At the r2SCAN level, NbRhIn [Immm] shows a Vzz(In) of -6.35 ×10²¹ V/m², a quadrupole asymmetry parameter for indium of 0.54, a magnitude of the In quadrupole coupling constant of 118 MHz and a position of the highest-frequency peak in the indium NQR spectrum of 19.3 MHz.